Q: What does HSE06 give for ordered CaCu2Ge0.5Si0.5 (space group P-3m1, #164)?
A: The theoretical band gap is 0.0 eV.

Q: What does r²SCAN+rVV10 give for AuF12Sb2Xe2 (space group P-1, #2) (remark: without LO-TO splitting)?
A: The highest optical phonon frequency at Γ is 676 cm-1.

Task: estimate the r²SCAN result for N2NiSr2 (space group I4/mmm, #139) (calculated at 300 K).
Answer: median mean free path of heat carriers 28 nm, median group velocity of heat-carrying phonons 2.4 km/s and median lifetime of heat-carrying phonons 11 ps

Q: What does r²SCAN give for the F4KMoNaO2(001) surface (space group P4/nmm, #129) (top layer O, then Na)?
A: The energy of filled surface states above the top of the valence band is 0.35 eV and the mean in-plane tensile surface stress is 0.2 N/m.

Q: What does r²SCAN+rVV10 give for Br6In2ScTl (space group R-3, #148)?
A: The density of states effective mass for electrons is 1.1 m₀, the effective density of states for electrons at T = 300 K is 3e+19 per cm³, the energy difference between the first and second conduction bands is 0.18 eV, the hole effective mass is 3.9 m₀, the valence-band density-of-states effective mass is 7.1 m₀ and the Nv at 300 K is 4.7e+20 per cm³.

Task: estimate the HSE06 result for Si on In's site next to a vacancy of In in bixbyite In2O3 (space group Ia-3) (remark: the host may rearrange around Si_In–v_In(+1)).
Answer: metastable E(+/0) - E_VBM 1.96 eV and metastable E_CBM - E(+/0) 0.64 eV

Task: estimate the r²SCAN+rVV10, for the best-conducting or the mean polarisation result for HfS6Sn3 (space group R3m, #160) (remark: above a zero of ε1 at 1.06 eV that is too damped to count).
Answer: first plasmon energy Ep (best-conducting or mean polarisation) 18.37 eV

Q: What does r²SCAN+rVV10 give for ZrSeSI2 (space group P-1)?
A: The electric field gradient (EFG) Vzz at sulfur nuclei is 19.2 ×10²¹ V/m², the ηQ(S) is 0.01, the S quadrupolar coupling magnitude is 32.3 MHz and the highest S NQR frequency is 16.1 MHz.